{"formula": "Na3InCl6", "sg": "P-31c", "xc": "r2SCAN+rVV10 (on a learned potential's structures, which DFT didn't relax again where its forces were small, with any size correction from that potential's own relaxations)", "Na migration energy Em (vacancy mechanism) [eV]": 0.50}
{"formula": "alpha-NaVO3", "sg": "C2/c", "case": "ion: Na, by: vacancy, directions: 1", "xc": "r2SCAN (on a learned potential's structures, which DFT didn't relax again where its forces were small, with any size correction from that potential's own relaxations)", "Na migration energy Em (vacancy mechanism) [eV]": 0.56}